First-principles data

- MgCaO$_{4}$ (space group P2$_{1}$/c): DFT-r2SCAN volume 11 Å³ per atom
- GaScBa$_{2}$Se$_{5}$ (space group Cmc2$_{1}$): r2SCAN+rVV10 shifted to the HSE06 gap refractive index at long wavelengths 2.50, electronic permittivity 6.23, refractive index at 589 nm 2.75, birefringence at long wavelengths 0.081, birefringence at 589 nm 0.124, onset of direct absorption at 1 per μm 2.18 eV
- InCd$_{2}$AgS$_{4}$ (space group I$\bar{4}$2m), N incorporated on the S sublattice (N$_\text{S}$): DFT-HSE06 transition level above valence band (0/-1) 0.60 eV, transition level below conduction band (0/-1) 1.16 eV
- Ga$_{5}$Rb$_{8}$H$_{15}$ (space group Fd$\bar{3}$): DFT-HSE06 calculated band gap 3.7 eV
- Ti$_{2}$Sn$_{2}$CaSr$_{2}$BaO$_{12}$ (space group R3m): rigid-ion Morse (force field) (remark: without LO-TO splitting) highest zone-center phonon 884 cm⁻¹
- PdNb$_{5}$TiTa (space group Immm), +1.2% uniaxial strain along [100]: DFT-PBEsol volume 17 Å³ per atom
- amorphous In70Sn18W12 oxide: r2SCAN+rVV10 (remark: a learned potential made the glass) density 7.017 g/cm³, Young's modulus 107.907 GPa, mean coordination of the cations 5.823, mean bond length 2.117 Å, formation energy -1.865 eV/atom
- W2IrRh, (110) film, about 8 Å thick, with Cu for the outermost Rh: HSEsol work function 4.6 eV
- Au$_{2}$ScLa (space group P4/mmm): DFT-r2SCAN permittivity at 633 nm (ε1) -2.3, permittivity at 633 nm (ε2) 14
- NaFeSe$_{2}$O$_{8}$ (space group C2/m): r2SCAN+U formation energy -1.2 eV per atom
- C$_{4}$H$_{8}$CuN$_{4}$O$_{8}$ (space group C2/c): r2SCAN+rVV10 distance to the next valence band of its spin 0.25 eV
- Ni$_{3}$PdRu$_{2}$GeSi$_{2}$ (space group Ama2), at 3 GPa: DFT-r2SCAN longest distance from Pd to its first shell of neighbours 3.089 Å, change in volume -1.272 %